First-principles data

When CuSiBO4 [I-4, no. 82] is calculated with r2SCAN+U, the total spin moment per formula unit is 0.00 μB.

We ran GGA-PBEsol on CaThB4C4 [P4/m] and found that its total spin moment per formula unit is 0.00 μB.

When GaVO3(OH)2 [P-1] is calculated with r2SCAN+rVV10, the total spin moment per formula unit is 0.00 μB.

We ran r²SCAN on Pt7Ga [Fm-3m] and found that its total spin moment per formula unit is 0.00 μB.

We ran r²SCAN on Ga5Ir4Nb4 [P-43m, no. 215] and found that its total spin moment per formula unit is 0.00 μB.

We ran GGA-PBEsol on PdCo [P-6m2, no. 187] and found that its total spin moment per formula unit is 2.23 μB.

We ran r²SCAN on AlCd2SbO6 [P21/c, no. 14] and found that its total spin moment per formula unit is 0.00 μB.

We ran PBE+D3(BJ) on TbLaTe6 [Amm2] (remark: not the ground state) and found that its total spin moment per formula unit is 6.02 μB.

When RhLu2MgO6 [R-3, no. 148] is calculated with HSE06 (remark: another spin order may be lower), the total spin moment per formula unit is 1.0 μB.

We ran r²SCAN on TaIn3O6 [P312, no. 149] and found that its total spin moment per formula unit is 0.00 μB.

We ran r2SCAN+rVV10 on URb2S4 [I4/mmm, no. 139] and found that its total spin moment per formula unit is 0.00 μB.

When K2Mn3V8O17 [C2] is calculated with r2SCAN+U (remark: the magnetic order is undecided), the total spin moment per formula unit is 13.00 μB.

When InGaFe6 [P4/mmm, no. 123] is calculated with HSE06 (remark: doubtful: it relaxed to a cell whose proportions differ from the given one's by over 8%; another spin order may be lower), the total spin moment per formula unit is 17.78 μB.

When Au2LaNa [Cmcm, no. 63] is calculated with GGA-PBE, the total spin moment per formula unit is 0.00 μB.

When Ga4ZnCaO8 [F-43m, no. 216] is calculated with HSEsol, the total spin moment per formula unit is 0.00 μB.

We ran r²SCAN on Cr3Si-type Nb3Si and found that its total spin moment per formula unit is 0.00 μB.

When W5La36TeO72 [P-1, no. 2] is calculated with r²SCAN, the total spin moment per formula unit is 0.00 μB.

We ran r²SCAN on BaLaBiCuO5 [P4mm] and found that its total spin moment per formula unit is 0.00 μB.

When Mn2CsSbS [Cmcm, no. 63] is calculated with r2SCAN+rVV10, the total spin moment per formula unit is 0.00 μB.

We ran r2SCAN+rVV10 on Al2TeS5 [P1] and found that its total spin moment per formula unit is 0.00 μB.

We ran r2SCAN+U on PbGaPuO5 [C2/c] and found that its total spin moment per formula unit is 3.00 μB.

We ran r²SCAN on C3Bi2Se2 [P-3m1] and found that its total spin moment per formula unit is 0.00 μB.

When Al3Zn3Ti2 [Pmmm, no. 47] is calculated with r²SCAN, the total spin moment per formula unit is 0.00 μB.

When SnO(SO4) [P-1] is calculated with HSE06, the total spin moment per formula unit is 0.00 μB.